[r²SCAN] KTlH2Cl4 (space group I422): lattice parameter a = 6.994 angstrom, c = 7.897 angstrom, density ρ = 3.329 g cm⁻³, average nearest-neighbour interatomic distance = 1.991 angstrom
[r²SCAN] YPd5Te (space group No. 123): lattice parameter a = 4.179 angstrom, density ρ = 9.692 g cm⁻³, average nearest-neighbour interatomic distance = 2.739 angstrom
[r²SCAN] In2S3 (indium(III) sulfide) (space group No. 12), +1% biaxial strain parallel to (001): lattice parameter a = 6.637 angstrom, lattice constant b = 11.50 angstrom, c = 6.572 angstrom, density ρ = 4.594 g cm⁻³, average nearest-neighbour interatomic distance = 2.581 angstrom, d_min(S–first shell) = 2.572 angstrom; vs lab value: unstrained In2S3 (β, I41/amd): density 4.61 g/cm³
[MS2] polydymite (trinickel tetrasulfide): lattice parameter a = 9.487 angstrom; vs lab value: a = 9.48 Å